crystal & symmetry & theory & result \\
\hline
FeAsO4 & I-4 & r2SCAN+U & m$_{h}$ (∥ ab) 16 m₀ \\
Re2C & P63mc & r2SCAN & volume 11.6 Å³/atom \\